{"compound": "Ni4Pd7Zn", "space_group": "P4/mmm", "method": "r2SCAN meta-GGA", "maximum local magnetic moment [μ_B]": 1.01, "magnetic polarization J [T]": 0.38, "abs(P(EF)) [%]": 80, "energetic preference for ferromagnetism over the lowest-lying alternative ordering [meV per magnetic atom]": 6}
{"compound": "Ba6 Mo4 Nb3 O21", "space_group": "R-3, rhombohedral", "method": "r2SCAN meta-GGA", "maximum local magnetic moment [μ_B]": 1.05, "magnetic polarization J [T]": 0.00}
{"compound": "Cu1 Fe1 O3", "space_group": "P2_12_12_1, orthorhombic", "method": "r2SCAN+U+rVV10", "maximum local magnetic moment [μ_B]": 3.79, "magnetic polarization J [T]": 0.00, "energetic preference for ferromagnetism over the lowest-lying alternative ordering [meV per magnetic atom]": -129}
{"compound": "Cu2 O3 Sr1", "space_group": "Cmmm, orthorhombic", "method": "r2SCAN+U+rVV10", "maximum local magnetic moment [μ_B]": 0.59, "magnetic polarization J [T]": 0.00, "energetic preference for ferromagnetism over the lowest-lying alternative ordering [meV per magnetic atom]": -168}